Q: What does r²SCAN+U give for Ba3CoRu2O9 (space group Cmcm)?
A: The mean phonon frequency (Ba) is 99 cm-1, the mean phonon frequency (Co) is 198 cm-1, the mean phonon frequency (Ru) is 259 cm-1 and the mean phonon frequency (O) is 388 cm-1.

Q: What does DFT (r2SCAN) give for Ga3CuCa3Ge2 (space group P-62m)?
A: The shear modulus is 45.4 GPa, the Young's modulus is 109 GPa, the Poisson ratio is 0.21, the density is 4.93 g/cm³, the hydrostatic bulk modulus is 61.8 GPa and the universal anisotropy index is 0.26.

Q: What does hybrid DFT (HSE06) give for Mg3Cu2Cl8 (space group C2/m)?
A: The calculated band gap is 4.66 eV.

Q: What does DFT (r2SCAN) give for CoCr3 (space group Pm-3n) (-0.8% uniaxial deformation along [001])?
A: The density of states within about 0.2 eV of the Fermi level is 0.821 states/eV per atom, the spin polarisation near the Fermi level is 6.33 % and the largest spin moment on one atom is 1.461 μB.

Q: What does DFT (r2SCAN) give for NiCu3 (space group R-3m)?
A: The lowest optical phonon at the zone centre (negative if imaginary) is 24.35 cm⁻¹.

Q: What does PBEsol+DMFT give for the Co6Ta2B (111) surface (space group Fm-3m) (t_film = 8.5 Å)?
A: The largest lasting moment of a d shell in the paramagnet is 0.289 μB, the largest instantaneous moment of a d shell is 1.453 μB and the mass enhancement of the quasiparticles is 1.589.

Q: What does vdW-DF3-opt2 give for lanthanum tantalate (space group C2/c)?
A: The calculated band gap is 4.11 eV.

Q: What does DFT (r2SCAN) give for HoLi3Sb2 (space group P-3m1)?
A: The colour CIELAB (L*) is 71, the colour CIELAB (a*) is 1, the colour CIELAB (b*) is 4 and the colour CIELAB (C*) is 4.

Q: What does DFT (r2SCAN) give for Ca3Pt4Ge4 (space group Immm)?
A: The plasma frequency is 4.04 eV, the rms Fermi velocity is 5.63 ×10⁵ m/s, the resistivity times mean free path is 17.7 ×10⁻¹⁶ Ω m², the lowest plasma frequency is 2.63 eV, the highest plasma frequency is 4.73 eV and the resistivity times mean free path along best axis is 13.2 ×10⁻¹⁶ Ω m².

Q: What does r²SCAN+rVV10 give for BiICl2 (space group C2/m)?
A: The electron mass (normal to the bc plane) is 0.50 m_e, the electron mass (along b) is 0.61 m_e and the electron mass (along c) is 2.4 m_e.

Task: estimate the r²SCAN+rVV10 shifted to the HSE06 gap result for L-antimony(III) oxyfluoride.
Answer: refractive index at 589 nm (along a) 1.94, refractive index at 589 nm (along b) 2.17 and refractive index at 589 nm (along c) 1.94

Task: estimate the r²SCAN+rVV10 with HSE06 band edges result for Fm-3m KF (100) grown on Fm-3m MgS (100).
Answer: valence offset (film less substrate) -5.08 eV and conduction offset (film less substrate) -0.515 eV

Q: What does rev-vdW-DF2 give for AsN9 (space group R-3)?
A: The electron effective mass is 2.29 m_e.

Task: estimate the DFT (r2SCAN) result for Pd4Mn (space group Cmmm).
Answer: bulk modulus 166 GPa

Task: estimate the DFT (r2SCAN) result for Y4PSe3 (space group Cmmm).
Answer: unscreened plasma energy of free electrons 3.93 eV, least unscreened plasma energy over polarisations 3.54 eV, lowest plasmon 2.26 eV, width of clear window above plasmon 0.00 eV, plasmonic quality −ε1/ε2 at 633 nm 0.77 and sunlight absorbed by an opaque piece 47 %

Task: estimate the hybrid DFT (HSE06) result for Al6N3P2As (space group Pmm2) (remark: doubtful: it includes the strain energy of another functional's geometry).
Answer: formation energy -0.50 eV/atom